DFT-r2SCAN gives Sc4PdCu2Zn in R-3m, rhombohedral a zinc 3d occupation number per atom of 9.9 and a Zn 3d-band center vs. EF (occupied states) of -7.30 eV. r2SCAN+rVV10 predicts that La2AuN in Pnma has a nitrogen 2p occupation number per atom of 3.8 and a N 2p-band center vs. EF (occupied states) of -2.86 eV. DFT-r2SCAN predicts that LaRh5P3 in Cmcm, orthorhombic has a phosphorus 3p occupation number per atom of 3.4 and a P 3p-band center vs. EF (occupied states) of -5.00 eV. DFT-r2SCAN predicts that V4ZnAl in P4/mmm has a vanadium 3d occupation number per atom of 4.0, a V 3d-band center vs. EF (occupied states) of -1.49 eV, a zinc 3d occupation number per atom of 9.9, a Zn 3d-band center vs. EF (occupied states) of -7.17 eV, an aluminum 3p occupation number per atom of 2.5 and an Al 3p-band center vs. EF (occupied states) of -2.96 eV. DFT-r2SCAN gives W2Co5Rh in Amm2, orthorhombic a tungsten 5d occupation number per atom of 5.0, a W 5d-band center vs. EF (occupied states) of -3.39 eV, a cobalt 3d occupation number per atom of 7.8, a Co 3d-band center vs. EF (occupied states) of -2.27 eV, a rhodium 4d occupation number per atom of 8.2 and a Rh 4d-band center vs. EF (occupied states) of -3.69 eV. r2SCAN+rVV10 gives PbU2Se5 in P21/c, monoclinic a selenium 4p occupation number per atom of 4.4 and an occupied Se 4p band centre relative to the VBM of -2.62 eV. DFT-r2SCAN predicts that CsSbF6 in R-3 has a cesium 5p occupation number per atom of 6.0, an occupied Cs 5p band centre relative to the VBM of -3.01 eV, an antimony 5s occupation number per atom of 0.6, an occupied Sb 5s band centre relative to the VBM of -6.37 eV, an antimony 5p occupation number per atom of 0.8 and an occupied Sb 5p band centre relative to the VBM of -3.20 eV. DFT-r2SCAN predicts that ScCoAl4 in Pmma, orthorhombic has a scandium 3d occupation number per atom of 1.9, a Sc 3d-band center vs. EF (occupied states) of -2.34 eV, a cobalt 3d occupation number per atom of 8.1, a Co 3d-band center vs. EF (occupied states) of -2.33 eV, an aluminum 3p occupation number per atom of 2.3 and an Al 3p-band center vs. EF (occupied states) of -4.09 eV.